Computed values

We ran r2SCAN on Ge2SSeY4 (R3m) and found that its conventional cell volume (hexagonal axes) is 1196 Å³, its number of atoms in the cell is 48 and its volume per atom is 24.91 Å³.
We ran SG4 on Nb6NiPt (Pm-3) and found that its conventional cell volume (Z = 1) is 131.4 Å³.
When PSiW2 (P4mm) is calculated with SOGGA11, the conventional cell volume (Z = 1) is 57.50 Å³.
We ran r2SCAN on In2N5Sc3 (R3m) and found that its conventional cell volume (hexagonal axes, 30 atoms) is 446.5 Å³ and its volume per atom is 14.88 Å³.
We ran r2SCAN+rVV10 on Pb3I2Cl4 (P-3m1) and found that its conventional cell volume (9 atoms) is 300.7 Å³.
When AgInMgNi (P-42m) is calculated with r2SCAN, the conventional cell volume is 264.0 Å³, the number of formula units Z is 4 and the volume per atom is 16.50 Å³.
When Ag2Br6Hg7P8 (C2/m) is calculated with r2SCAN, the conventional cell volume is 1143 Å³ and the number of formula units Z is 2.
When CsGaS2-mC16 is calculated with PBE, the conventional cell volume is 530.2 Å³ and the number of formula units Z is 4.
We ran rVV10 on O8Sn5Zn3 (P4mm) and found that its conventional cell volume (Z = 1) is 277.7 Å³.
When CdO5PTl (C2/c) is calculated with r2SCAN, the conventional cell volume is 421.8 Å³, the number of atoms in the cell is 32 and the volume per atom is 13.18 Å³.
When CaMgSe2 (R-3m) is calculated with LDA, the conventional cell volume (hexagonal axes) is 263.4 Å³ and the number of formula units Z is 3.
When K3GaTe3 (P21/c) is calculated with r2SCAN, the conventional cell volume (Z = 4) is 1098 Å³ and the volume per atom is 39.21 Å³.
We ran PBEsol on AlMnNi2 (P4/mmm) and found that its conventional cell volume (Z = 1) is 46.68 Å³ and its volume per atom is 11.67 Å³.
When GeNi3Si2Ti3 (P-62m) is calculated with PET-OMat-S (machine-learned potential), the conventional cell volume is 121.3 Å³ and the number of atoms in the cell is 9.
We ran PBEsol on Co (cobalt) (Fm-3m) and found that its conventional cell volume (4 atoms) is 41.57 Å³.
We ran SevenNet-l3i5 (machine-learned potential) on Sb4As2SeS2 (C2/m) (remark: doubtful: it relaxed to a cell whose proportions differ from the given one's by over 8%) and found that its conventional cell volume (18 atoms) is 534.5 Å³.
When Hf5Ta (P-62m) is calculated with r2SCAN, the conventional cell volume (6 atoms) is 129.2 Å³.
We ran r2SCAN on As2Ni4Zr (P42/mnm) and found that its conventional cell volume is 184.1 Å³ and its number of formula units Z is 2.
When Cl (chlorine) (Cmce) is calculated with HSE06+D3, the conventional cell volume is 251.2 Å³ and the number of atoms in the cell is 8.
We ran r2SCAN on GeLi4Mg (P-3m1) and found that its conventional cell volume (12 atoms) is 208.9 Å³.
When C4HfSi2W (P3m1) is calculated with r2SCAN, the conventional cell volume is 98.18 Å³, the number of atoms in the cell is 8 and the volume per atom is 12.27 Å³.
When Ca3Ge4La (Imm2) is calculated with r2SCAN, the conventional cell volume is 403.8 Å³ and the number of atoms in the cell is 16.
When CuN4Sc2Ta (P21/c) is calculated with r2SCAN, the conventional cell volume is 768.0 Å³ and the number of atoms in the cell is 64.
We ran rVV10 on Pt2Se5TeTi (P3m1) and found that its conventional cell volume is 209.3 Å³ and its number of formula units Z is 1.
When AlGaN4Sc2 (P3m1) is calculated with PBEsol, the conventional cell volume is 300.6 Å³ and the number of formula units Z is 3.
When Li2SnGeTe4 (Fmm2) is calculated with optB88-vdW, the conventional cell volume is 1024 Å³ and the number of atoms in the cell is 32.
When S3TeTi2 (P3m1) is calculated with r2SCAN+D3(BJ), the conventional cell volume is 125.9 Å³ and the number of formula units Z is 1.
We ran PBE+U on BaErNi2O5 (P4/mmm) and found that its conventional cell volume is 114.3 Å³ and its number of atoms in the cell is 9.
We ran PET-MAD-S 1.6 (machine-learned potential) on α-sodium metavanadate and found that its conventional cell volume (Z = 8) is 552.8 Å³.
When SiGe3 (I-42d) is calculated with PET-OMat-S (machine-learned potential), the conventional cell volume is 365.9 Å³, the number of atoms in the cell is 16 and the volume per atom is 22.87 Å³.
We ran r2SCAN+rVV10 on Sr3BiP (Pnma) and found that its conventional cell volume is 737.0 Å³, its number of atoms in the cell is 20 and its volume per atom is 36.85 Å³.
We ran r2SCAN+U on B3O6V (P-1) and found that its conventional cell volume is 231.8 Å³, its number of formula units Z is 2 and its volume per atom is 11.59 Å³.